Computed values

Compound, Space group, Case, Theory, Remark, Result
Au3Hf2, #129, -, MACE-MPA-0 (machine-learned potential), -, lowest optical phonon frequency at Γ (imaginary shown as negative) 40.74 cm^-1
CaCdMg2O4, #65, "(001) biaxial strain, ε = +1.5%", r²SCAN+D3(BJ)-ATM, -, lowest optical phonon frequency at Γ (imaginary shown as negative) 23.40 cm^-1; mean high-frequency relative permittivity 3.711; long-wavelength refractive index n∞ averaged over polarisation directions 1.927
MoPt2-type Pt2V, -, "(010) biaxial strain, ε = -0.75%", r2SCAN, -, lowest optical phonon frequency at Γ (imaginary shown as negative) 108.4 cm^-1
AlB2-type TaB2, P6/mmm, -, HSE06, -, lowest optical phonon frequency at Γ (imaginary shown as negative) 408.4 cm^-1
Ba4Ge3O10, #139, +0.75% uniaxial deformation along [110], PET-MAD-S 1.6+D3(BJ) (machine-learned potential), -, lowest optical phonon frequency at Γ (imaginary shown as negative) 67.78 cm^-1
GePdSiZr, #31, -, PBEsol, -, lowest optical phonon frequency at Γ (imaginary shown as negative) 62.13 cm^-1
YNbO4, P2/c, -, PBEsol, -, lowest optical phonon frequency at Γ (imaginary shown as negative) 142.7 cm^-1
CaGa3La2, #123, +2.4% uniaxial deformation along [001], PBEsol, -, lowest optical phonon frequency at Γ (imaginary shown as negative) 58.80 cm^-1
CoMoPt2, #123, -, r2SCAN, "doubtful: differences from other cells or methods may come from unequal k-meshes, smearings or other settings", lowest optical phonon frequency at Γ (imaginary shown as negative) 88.95 cm^-1
Mg6SiZn, #200, -, PBEsol, -, lowest optical phonon frequency at Γ (imaginary shown as negative) 82.53 cm^-1; electron-phonon interaction constant lambda 0.510; electronic MFP λe (T = 300 K) 7.551 nm
Ge3SiV8, #89, lattice parameters set to Mo8SiGe3 values, PBEsol, -, lowest optical phonon frequency at Γ (imaginary shown as negative) 61.69 cm^-1
RuW, #51, lattice parameters set to WPt values, PET-OMat-S (machine-learned potential), -, lowest optical phonon frequency at Γ (imaginary shown as negative) -69.53 cm^-1
Ge2SSn4Te5, #156, -, MACE-MPA-0 (machine-learned potential), -, lowest optical phonon frequency at Γ (imaginary shown as negative) 18.29 cm^-1
RuTi2Zn, #123, -, PET-OMat-S (machine-learned potential), -, lowest optical phonon frequency at Γ (imaginary shown as negative) 150.0 cm^-1
Al2Ga3InP6, #21, -, r2SCAN, -, lowest optical phonon frequency at Γ (imaginary shown as negative) 88.29 cm^-1; directionally averaged lattice thermal conductivity κL at 300 K 32.76 W/m-K; average lattice thermal conductivity of the isotopically pure crystal at 300 K 33.22 W/m-K
HfPt2Si2, #139, -, PBEsol, -, lowest optical phonon frequency at Γ (imaginary shown as negative) -69.35 cm^-1
CuIn3S2Sb2, #115, -, SevenNet-l3i5 (machine-learned potential), -, lowest optical phonon frequency at Γ (imaginary shown as negative) 34.28 cm^-1
Pb3HgSe2Te2, R-3m, -, GFN1-xTB (tight binding), -, lowest optical phonon frequency at Γ (imaginary shown as negative) 53.78 cm^-1
Mg2S5Te2Zn5, #160, -, r2SCAN, -, lowest optical phonon frequency at Γ (imaginary shown as negative) 30.73 cm^-1
AuClRb2, #63, -, CAM-B3LYP, -, lowest optical phonon frequency at Γ (imaginary shown as negative) 15.07 cm^-1
Co2CuHf, #123, -, MACE-MPA-0 (machine-learned potential), -, lowest optical phonon frequency at Γ (imaginary shown as negative) 138.3 cm^-1
HfPt4Sb4Zr2, #121, -, PET-OMAD-S (machine-learned potential), -, lowest optical phonon frequency at Γ (imaginary shown as negative) 75.72 cm^-1
AlAuTi, #187, -, MACE-MPA-0 (machine-learned potential), -, lowest optical phonon frequency at Γ (imaginary shown as negative) 101.8 cm^-1
Fe2OsP8Ru, #12, +1% uniaxial deformation along [001], r2SCAN, -, lowest optical phonon frequency at Γ (imaginary shown as negative) 126.7 cm^-1